GGA-PBEsol gives Sc₄Al₃N₇ (Immm) a cell volume V of 280.2 Å³, a number of formula units Z of 2 and a volume per atom of 10.01 Å³.